Formula  Symmetry  Method  Result
Mo₃CrSi₈  P4/mmm, No. 123  DFT-r2SCAN  unit cell volume 155.8 Å³; number of atoms in the cell 12
AuF₃  R3̄m, No. 166  DFT-r2SCAN  unit cell volume (hexagonal axes) 213.9 Å³; number of atoms in the cell 12
Hf₃Rh₂PtAl₃  P6̄2m, No. 189  DFT-PBEsol  unit cell volume 151.8 Å³; number of formula units Z 1
CoNi₃Ag₄  R3m, No. 160  DFT-PBEsol  unit cell volume (hexagonal axes, Z = 3) 327.5 Å³; volume per atom 13.65 Å³
Ca5Pt2Ge2  Cmce  DFT-r2SCAN  unit cell volume 891.7 Å³; number of formula units Z 4
Al₄P₃As  Amm2, No. 38  DFT-PBE  unit cell volume 345.0 Å³; number of atoms in the cell 16; volume per atom 21.56 Å³
SnGeSi6  P-42m  SevenNet-0 (machine-learned potential)  unit cell volume 176.9 Å³; number of formula units Z 1
In4P3N  P-43m  DFT (LDA)  unit cell volume (Z = 1) 177.4 Å³
Au₄CuZnGa₂  P4/mmm, No. 123  DFT-PBEsol  unit cell volume (Z = 1) 124.9 Å³; volume per atom 15.61 Å³
β-quartz-type AlPO₄  -  SevenNet-0 (machine-learned potential)  unit cell volume 262.1 Å³; number of atoms in the cell 18
Au₂BiI  P3m1, No. 156  DFT-r2SCAN  unit cell volume 125.1 Å³; number of atoms in the cell 4
Y₂SbO₅  P1̄, No. 2  r2SCAN+rVV10  unit cell volume 880.0 Å³; number of formula units Z 8
Ti₆AlSb  Pm3̄, No. 200  DFT-r2SCAN  unit cell volume 141.0 Å³; number of formula units Z 1
Zr₄RhGa  I422, No. 97  DFT-HSE06  unit cell volume (12 atoms) 237.8 Å³; volume per atom 19.81 Å³
Li₂TiBO₅  P4/nmm, No. 129  DFT-r2SCAN  unit cell volume 165.1 Å³; number of atoms in the cell 18; volume per atom 9.170 Å³
Fe₂P₅O₁₆  P2/c, No. 13  r2SCAN+U  unit cell volume (46 atoms) 634.8 Å³; volume per atom 13.80 Å³
Ni₅ZnAl₂  Cmmm, No. 65  DFT-r2SCAN  unit cell volume 181.1 Å³; number of formula units Z 2
TaAlPt₃  Cmcm, No. 63  SevenNet-0 (machine-learned potential)  unit cell volume 320.2 Å³; number of formula units Z 4
MgAl5  P1  DFT-PBEsol  unit cell volume (Z = 1) 103.0 Å³
Rb₂MoF₆  P3̄m1, No. 164  r2SCAN+U  unit cell volume 149.6 Å³; number of formula units Z 1
NaHgAs  Pnma, No. 62  DFT-r2SCAN  unit cell volume 277.8 Å³; number of atoms in the cell 12
YbAlO3  Pnma  DFT-r2SCAN  unit cell volume 199.2 Å³; number of atoms in the cell 20; volume per atom 9.960 Å³
C3H5N5  P21/c  r2SCAN+D3(BJ)  unit cell volume 455.0 Å³; number of formula units Z 4
Al₂O₃  Pbcn, No. 60  DFT-r2SCAN  unit cell volume (20 atoms) 166.3 Å³
TbB4  P4/mbm  r2SCAN+D3  unit cell volume 201.2 Å³; number of atoms in the cell 20
Zr₂CrAg  P4/mmm, No. 123  DFT (LDA)  unit cell volume (4 atoms) 69.86 Å³
Mg₃Au  P6₃/mmc, No. 194  DFT-PBE  unit cell volume 163.6 Å³; number of atoms in the cell 8
Cr₄ZrMo₃N₈  Cm, No. 8  PET-OMat-S (machine-learned potential)  unit cell volume (Z = 2) 303.8 Å³
alpha-Ti₃AlC₂  -  DFT-PBEsol  unit cell volume 149.1 Å³; number of formula units Z 2
Gd₅Ru₃Al₂  I2₁3, No. 199  PBE+U  unit cell volume (Z = 4) 920.8 Å³
TaNbRu4  P-3m1  PET-OMat-S (machine-learned potential)  unit cell volume (12 atoms) 187.1 Å³
Tl2BiAsTe4  P2/m  HISS  unit cell volume 262.7 Å³; number of formula units Z 1